stannite-type copper cadmium tin selenide, Cu 2p, reference: copper, in space group 225 | r2SCAN | binding energy relative to the Fermi level 932.12 eV | chemical shift of the core level -0.58 eV | initial-state contribution to the binding energy shift -1.32 eV | screening contribution to ΔE_B 0.73 eV
cubic perovskite SrNbO3 (Pm-3m), Nb 3d core level, reference: niobium, in space group 229 | r2SCAN | binding energy relative to the Fermi level 204.66 eV | chemical shift of the core level 2.36 eV | initial-state contribution to the binding energy shift 2.85 eV | screening contribution to ΔE_B -0.49 eV
tantalum arsenide (TaAs) (I4₁md, #109), As 3d5/2 | HSE06 (remark: The crystal has few states at the Fermi level, so the lifted electron may raise that level in the supercell, and the energy with it. In r2SCAN such crystals' lines lay up to 0.8 eV above those with the electron taken out) | binding energy relative to the Fermi level 40.88 eV
L12 Ir₃V, Ir 4f, reference: iridium, in space group 225 | r2SCAN | binding energy relative to the Fermi level 60.55 eV | chemical shift of the core level -0.25 eV | initial-state contribution to the binding energy shift -0.33 eV | screening contribution to ΔE_B 0.09 eV